With r²SCAN, we obtain for tetragonal CoNiBe3 (space group No. 123) a total spin moment of 0.00 μB/formula unit.

With r²SCAN, we obtain for RuIrSn6 (space group P-1) a total spin moment of 0.00 μB/formula unit.

With r2SCAN+U, we obtain for BaCuRuO5 (space group C2/c) a total spin moment of 0.00 μB/formula unit.

Calculations on ErPt3 (space group Pm-3m) with rVV10+U+SOC (remark: other calculations of this phase find no net moment) yield a total spin moment of 2.88 μB/formula unit.

With r²SCAN, we obtain for tetragonal Pb4InTe5 (space group No. 139) a total spin moment of 0.00 μB/formula unit.

Calculations on sulvanite-type copper tantalum selenide with r2SCAN+rVV10 yield a total spin moment of 0.00 μB/formula unit.

Calculations on tetragonal YVSi2S2 (space group No. 99) with GGA-PBEsol yield a total spin moment of 0.27 μB/formula unit.

Calculations on cubic Ba2MoWO6 (space group No. 225) with r2SCAN-L yield a total spin moment of 2.00 μB/formula unit.

Calculations on tetragonal Sn5PoTe4 (space group No. 87) with r2SCAN+rVV10 yield a total spin moment of 0.00 μB/formula unit.

Calculations on orthorhombic Bi2CuO2I3 (space group No. 20) with r2SCAN+rVV10 yield a total spin moment of 0.00 μB/formula unit.

With r²SCAN, we obtain for CsSc21B24Sb6N6 (space group P-62m) a total spin moment of 0.00 μB/formula unit.

Calculations on orthorhombic PbVS3 (space group No. 36) with OFR2 (remark: another spin order may be lower) yield a total spin moment of 1.00 μB/formula unit.

Calculations on cubic LiAgBe4 (space group No. 216) with r2SCAN+rVV10 yield a total spin moment of 0.00 μB/formula unit.

With r²SCAN, we obtain for monoclinic Sc8CoCu2 (space group No. 12) a total spin moment of 0.79 μB/formula unit.

Calculations on trigonal CsCaNpBr6 (space group No. 163) with r2SCAN+rVV10 yield a total spin moment of 4.00 μB/formula unit.

Calculations on NiCo (space group Pm-3m) with DFT-LDA yield a total spin moment of 2.23 μB/formula unit.

With r²SCAN, we obtain for tetragonal TaCuP2 (space group No. 122) a total spin moment of 0.00 μB/formula unit.

Calculations on trigonal RbK2TmV2O8 (space group No. 164) with HSEsol (remark: 4f moments left out) yield a total spin moment of 0.00 μB/formula unit.

Calculations on tetragonal BaY2PdO5 (space group No. 127) with r²SCAN yield a total spin moment of 0.00 μB/formula unit.

Calculations on monoclinic LaGaTe2 (space group No. 11) with r²SCAN yield a total spin moment of 0.00 μB/formula unit.

With r2SCAN0, we obtain for cubic YAlF6 (space group No. 225) a total spin moment of 0.00 μB/formula unit.

With GGA-PBE, we obtain for double perovskite YNMO a total spin moment of 0.00 μB/formula unit.

Calculations on La3ZnBr3 (space group Pm-3m) with r²SCAN yield a total spin moment of 0.00 μB/formula unit.

With r²SCAN, we obtain for KP3O8 (space group P-3) a total spin moment of 0.00 μB/formula unit.

With r2SCAN+rVV10, we obtain for tetragonal Th11O12Te10 (space group No. 139) a total spin moment of 0.00 μB/formula unit.

With r²SCAN, we obtain for Rb2Cu2ThSe4 (space group C2/m) a total spin moment of 0.00 μB/formula unit.

With r²SCAN, we obtain for cubic KBaAlH6 (space group No. 216) a total spin moment of 0.00 μB/formula unit.

With r2SCAN+rVV10, we obtain for orthorhombic IrBi2 (space group No. 58) a total spin moment of 0.00 μB/formula unit.

Calculations on tetragonal MnCo2In3 (space group No. 123) with HSE (remark: another spin order may be lower) yield a total spin moment of 6.64 μB/formula unit.

Calculations on orthorhombic indium monosulfide (space group No. 58) with r²SCAN yield a total spin moment of 0.00 μB/formula unit.

With r2SCAN+rVV10, we obtain for monoclinic Bi2O5 (space group No. 15) a total spin moment of 0.00 μB/formula unit.

Calculations on tetragonal RbPbBiF6 (space group No. 107) with r²SCAN yield a total spin moment of 0.00 μB/formula unit.